Simulation summary

formula, space group, method, unit cell volume [Å³], number of atoms in the cell
tetragonal Ag3As2O7, No. 113, r2SCAN meta-GGA, 373.9, 24